Simulation summary

Calculations on RhSCl [P63mc] (carriers: electrons) with hybrid DFT (HSE06) yield a smallest HSE06 direct gap between the first and second conduction bands near the band edge (up to 5 eV) of 0.13 eV. With hybrid DFT (HSE06), we obtain for SnGa$_{4}$O$_{8}$ [#12] a smallest HSE06 direct gap between the first and second conduction bands near the band edge (up to 5 eV) of 2.95 eV.